DFT results

Within PBEsol, ZrPdSi3 (space group P2/m) is found to have a volume of the conventional unit cell (Z = 2) of 162.4 Å³.